Calculated properties

Q: What does DD-RSH-CAM give for Ti on La's site in hexagonal La2O3 in P-3m1?
A: The zero-phonon line energy E_ZPL for capture of a hole by the defect with charge 0 is 4.21 eV, the lattice relaxation energy for hole capture by the 0 charge state is 1.58 eV, the avg. phonon energy (h⁺ capture at q = 0) is 72 meV, the S (Huang–Rhys, lower bound) for h⁺ capture at q = 0 is 22.0, the classical barrier for nonradiative hole capture in charge state 0 is 1.09 eV and the PL peak position for radiative hole capture by the 0 charge state is 2.63 eV.

Q: What does r²SCAN give for N on O's site next to Si on Ga's site in β-Ga2O3 in C2/m?
A: The (2+/+) double donor level above the valence band is -0.12 eV and the (+/0) donor level above the valence band is 1.16 eV.